HSE06+D3 predicts that C4H4Cl2 (space group P-1) (external pressure of 4.5 GPa) has a lattice constant a of 3.692 Å, a lattice parameter b of 5.085 Å, a lattice constant c of 11.50 Å, a calculated density of 1.911 g/cm3, an average nearest-neighbor distance ⟨d_NN⟩ of 1.203 Å and a min. H–1NN distance of 1.077 Å. r2SCAN gives Nb2W5 (space group R-3m) a lattice constant a of 4.526 Å, a lattice constant c of 19.47 Å, a calculated density of 15.94 g/cm3 and an average nearest-neighbor distance ⟨d_NN⟩ of 2.744 Å. r2SCAN+rVV10 gives corundum-type Mg4Nb2O9 a lattice constant a of 5.147 Å and a lattice constant c of 13.964 Å. When Mg4Nb2O9 (P-3c1) is measured, a = 5.171 Å (Nb2Mn4O9 type). PBEsol predicts that Ga_Si (10-fold site) in Ce5Si3 (space group I4/mcm) (substituted fraction x = 1/12) has a lattice constant a of 7.645 Å, a lattice constant c of 12.59 Å, a ⟨d_NN⟩ (dopant site, 10-fold coordination) of 3.105 Å and a relative change in volume per atom of 0.402 %. r2SCAN+D3(BJ) gives C12H12Br2Cl2AuN2 (space group P-1) (+2.4% [100] uniaxial strain) a lattice constant a of 6.459 Å, a lattice parameter b of 7.185 Å, a lattice constant c of 9.579 Å, a calculated density of 2.646 g/cm3, an average nearest-neighbor distance ⟨d_NN⟩ of 1.312 Å and a min. Cl–1NN distance of 1.720 Å. r2SCAN gives Ag3In2Sn3 (space group R-3m) (remark: doubtful: the k-mesh, or the interpolation on it, may be too coarse) a lattice constant a of 6.951 Å, a lattice constant c of 13.28 Å and an average nearest-neighbor distance ⟨d_NN⟩ of 2.987 Å. r2SCAN predicts that BaIrO2 (space group Cmcm) (+1% equibiaxial strain in (010)) has a lattice constant a of 5.743 Å, a lattice parameter b of 9.347 Å, a lattice constant c of 5.207 Å, a calculated density of 8.592 g/cm3, an average nearest-neighbor distance ⟨d_NN⟩ of 2.206 Å and a min. O–1NN distance of 2.032 Å. r2SCAN+rVV10 gives S substituting for Se (next to 1 Mo and 2 Ti) in TiMo3Se3Te5 (space group P1) (1 in 6) a lattice constant a of 3.482 Å, a lattice parameter b of 6.047 Å, a lattice constant c of 14.05 Å, a ⟨d_NN⟩ (dopant site, 3-fold coordination) of 2.392 Å and a relative change in volume per atom of -0.579 %. r2SCAN predicts that Sn3Ge7 (space group R3m) has a lattice constant a of 4.201 Å, a lattice constant c of 52.04 Å, a calculated density of 5.415 g/cm3 and an average nearest-neighbor distance ⟨d_NN⟩ of 2.546 Å. r2SCAN predicts that Y3IrRhPtZn3 (space group P3) has a lattice constant a of 7.155 Å and a lattice constant c of 3.872 Å. r2SCAN gives half-Heusler TiCoAs (external pressure of 12 GPa) a lattice constant a of 5.459 Å, a calculated density of 7.420 g/cm3, an average nearest-neighbor distance ⟨d_NN⟩ of 2.364 Å, a min. Co–1NN distance of 2.364 Å, a first-shell Co bond distance (max.) of 2.364 Å and a volumetric strain of -5.750 %. r2SCAN predicts that Pd_Al in D0c Pt3Al (25% Pd-doped) has a lattice constant a of 5.510 Å, a lattice constant c of 7.823 Å, a ⟨d_NN⟩ (dopant site, 12-fold coordination) of 2.780 Å and a relative change in volume per atom of 0.638 %.